ZrAg3Si [C2/m] by r²SCAN -> total magnetic moment 0.00 μB/formula unit